Task: estimate the GFN1-xTB (tight binding) result for ordered Sn0.1Ge0.3Si0.6 [I-4m2, #119] (-3% [110] uniaxial strain, lateral dimensions fixed).
Answer: frequency of the lowest Γ-point optical mode (negative values denote imaginary frequencies) 24.41 cm⁻¹

Q: What does MACE-MPA-0 (machine-learned potential) give for Co6Cu [C2/m, #12]?
A: The frequency of the lowest Γ-point optical mode (negative values denote imaginary frequencies) is 124.8 cm⁻¹.

Task: estimate the SOGGA result for YTi2InC [P4/mmm, #123].
Answer: frequency of the lowest Γ-point optical mode (negative values denote imaginary frequencies) 87.74 cm⁻¹

Q: What does PET-OMAD-S (machine-learned potential) give for Sc2Ti3N4 [P-3m1, #164]?
A: The frequency of the lowest Γ-point optical mode (negative values denote imaginary frequencies) is 103.1 cm⁻¹.

Q: What does BLYP give for HfS [I41md, #109] (using the TiS cell parameters)?
A: The frequency of the lowest Γ-point optical mode (negative values denote imaginary frequencies) is 134.6 cm⁻¹.